Calculations on tetragonal Sr2Au5Al [I4mm] with DFT (r2SCAN) yield a 4d-projected local density of states at the Fermi level per eV per strontium atom of 0.45, a 5d-projected local density of states at the Fermi level per eV per gold atom of 0.064 and a 3p-projected local density of states at the Fermi level per eV per aluminum atom of 0.56.

Calculations on SrLa2Pd4Ge4 [Immm] with DFT (r2SCAN) yield a 4d-projected local density of states at the Fermi level per eV per strontium atom of 0.35, a 5d-projected local density of states at the Fermi level per eV per lanthanum atom of 0.88, a 4f-projected local density of states at the Fermi level per eV per lanthanum atom of 0.11, a 4d-projected local density of states at the Fermi level per eV per palladium atom of 0.35, a 4s-projected local density of states at the Fermi level per eV per germanium atom of 0.028 and a 4p-projected local density of states at the Fermi level per eV per germanium atom of 0.68.

Calculations on orthorhombic BaZnBi3 [Pmn2_1] with r2SCAN+rVV10 yield a 5d-projected local density of states at the Fermi level per eV per barium atom of 0.28, a 3d-projected local density of states at the Fermi level per eV per zinc atom of 0.008, a 6s-projected local density of states at the Fermi level per eV per bismuth atom of 0.022 and a 6p-projected local density of states at the Fermi level per eV per bismuth atom of 0.40.

Calculations on tetragonal LaHf2Rh2 [I4/mmm] with DFT (r2SCAN) yield a 5d-projected local density of states at the Fermi level per eV per lanthanum atom of 1.11, a 4f-projected local density of states at the Fermi level per eV per lanthanum atom of 0.086, a 5d-projected local density of states at the Fermi level per eV per hafnium atom of 0.95 and a 4d-projected local density of states at the Fermi level per eV per rhodium atom of 0.22.